| Compound | Space group | Case | Functional | Remark | E_f [eV atom⁻¹] | experiment |
|---|---|---|---|---|---|---|
| CsSrHoCl6 | P312 | - | r2SCAN+rVV10 | - | -2.7 | - |
| Ga3AlN2P2 | P3m1 | - | hybrid DFT (HSE06) | - | -0.3 | - |
| Sr3VBiO8 | R3m | - | r2SCAN+D3(BJ)-ATM | - | -2.5 | - |
| CdAg2GeTe4 | I-42m | - | PET-OMAD-S (machine-learned potential) | - | -0.1 | - |
| Ga5MgO8 | F-43m | - | DFT-LDA | doubtful: it includes the strain energy of another functional's geometry | -2.2 | - |
| LiNa3Br4 | Cmmm | - | r2SCAN+rVV10 | - | -1.8 | - |
| HgF | I4/mmm | - | DFT (PBE) | - | -1.2 | formation enthalpy = -246.2 kJ/mol, or -1.276 eV/atom (298 K) |
| Al4CuPd2 | P4/mmm | - | MS2 | doubtful: it includes the strain energy of another functional's geometry | -0.6 | - |
| Rh20La9Si20 | P4/m | without spin polarization | DFT (r2SCAN) | - | -1.1 | - |
| TiCa3O5 | P2_1/c | without spin polarization | DFT (r2SCAN) | - | -3.3 | - |
| NbPt2Se5Te | P3m1 | - | rVV10 | - | -0.4 | - |
| Sn2Zn2As3P | C2 | - | r2SCAN+rVV10 | - | -0.3 | - |
| NiRbSbF6 | P3 | - | r2SCAN+U | - | -2.5 | - |
| orthorhombic GeSe | - | - | BLYP | it relaxed far from the starting structure | -0.3 | formation enthalpy = -50.3 kJ/mol (298.15 K, fluorine combustion calorimetry) |
| Al5Ga3N7As | R3m | - | DFT (r2SCAN) | - | -1.0 | - |
| Al4Si3O12 | I4_122 | - | DFT (r2SCAN) | - | -3.1 | - |